Calculated properties

Hf2Pt2GaSb (I-42d), holes / r2SCAN + spin-orbit coupling (remark: The undoped crystal's own electrons and holes change the coefficient by 10 μV/K or more up to 10¹⁸ per cm³ at 900 K, and the second set's often at heavier doping and lower temperature too. Those values hang on the gap, and on giving electrons and holes the same relaxation time. HSE06 gives these bands a gap of 1.20 eV) / Seebeck coefficient at 300 K (doping 1e+18 per cm³) 538 μV/K / Seebeck coefficient at 300 K (doping 1e+19 per cm³) 341 μV/K / Seebeck coefficient at 300 K (doping 1e+20 per cm³) 158 μV/K / Seebeck coefficient at 300 K (doping 1e+21 per cm³) 44 μV/K
Ba$_{2}$H$_{3}$Br (P-3m1), electron carriers / HSE06 + spin-orbit coupling / Seebeck coefficient at 300 K (doping 1e+18 per cm³) -522 μV/K / Seebeck coefficient at 300 K (doping 1e+19 per cm³) -326 μV/K / Seebeck coefficient at 300 K (doping 1e+20 per cm³) -146 μV/K / Seebeck coefficient at 300 K (doping 1e+21 per cm³) -54 μV/K